Computed values

Crystal & Symmetry & Functional & Remark & Formation energy [eV/atom] & measured \\
\hline
Pt3 Y7 & P6$_3$mc, no. 186 & r²SCAN & - & -0.89 & - \\
H6 Mg2 Rh1 & Fm-3m, no. 225 & r²SCAN & - & -0.27 & - \\
w-boron nitride & - & rVV10 & - & -1.24 & formation enthalpy -262 kJ/mol (w-BN (wurtzitic), 298 K, derived from measured w-BN to h-BN transformation enthalpy, differential scanning calorimetry) \\
KAlMo2O8 & P-3m1 & r²SCAN+rVV10 & - & -2.45 & - \\
B4 C1 Li1 N3 & Cmcm, no. 63 & r²SCAN & - & -1.00 & - \\
Al4 Cu3 Ni5 & P3m1, no. 156 & PBE & doubtful: it includes the strain energy of another functional's geometry & -0.38 & - \\
WO2Cl2 & Cc & r²SCAN+rVV10 & - & -1.81 & WO2Cl2 (phase not stated): formation enthalpy -186.5 kcal/mol, or -1.617 eV/atom (298 K) \\
LaBiO2Cl2 & P4mm & r²SCAN & - & -2.45 & - \\
Ba1 P4 Rh4 & Cmmm, no. 65 & r²SCAN+rVV10 & - & -0.90 & - \\
As1 Li1 Sr1 & Pnma, no. 62 & r²SCAN & - & -1.21 & - \\
Cr1 F8 Sb1 & C222$_1$, no. 20 & r²SCAN+U & - & -2.67 & - \\
Br3 Cr1 Tl1 & C2/c, no. 15 & r²SCAN+rVV10 & - & -0.97 & - \\
O6 Tc2 Ti1 & P-31m, no. 162 & r²SCAN & - & -2.18 & - \\
Cd1 In2 Pb1 Te4 & P4/mmm, no. 123 & r²SCAN+rVV10 & - & -0.40 & - \\
Ca1 Mg2 O12 S3 & P6$_3$/m, no. 176 & TPSS & doubtful: it includes the strain energy of another functional's geometry & -2.01 & - \\
Br1 Cu1 Hg1 S1 & Pmma, no. 51 & r²SCAN+D4 & - & -0.37 & - \\
F4 Mg1 O4 P2 & C2/c, no. 15 & r²SCAN+rVV10 & - & -2.83 & - \\
Ga4 Li3 & R3m, no. 160 & r²SCAN & - & -0.35 & - \\
Mo6 S8 Yb1 & P-1, no. 2 & r²SCAN & - & -1.01 & - \\
UOTe & P4/nmm & r²SCAN & - & -2.41 & - \\
As1 Cs1 S1 Zr1 & R3m, no. 160 & HSE06 & - & -1.25 & - \\
Co1 Ru3 Ta4 & Im-3m, no. 229 & r²SCAN & - & -0.30 & - \\
O6 Pb1 Sn1 Ti2 & R3, no. 146 & r²SCAN+rVV10 & - & -2.58 & - \\
Al1 B2 P1 Sb2 & I-4m2, no. 119 & rSCAN & doubtful: it includes the strain energy of another functional's geometry & 0.25 & - \\